When SnMgCuKS4 (P31) is calculated with HSE, the unit cell volume is 584.4 Å³, the number of atoms in the cell is 24 and the volume per atom is 24.35 Å³. When rock-salt InN is calculated with optB88-vdW, the unit cell volume (Z = 4) is 106.5 Å³. When Na2Rb4PAs (P-6m2) is calculated with r²SCAN, the unit cell volume is 279.2 Å³ and the number of formula units Z is 1. When Sr4LiB3P6 (Im-3m) is calculated with r²SCAN, the unit cell volume is 698.0 Å³ and the number of atoms in the cell is 28.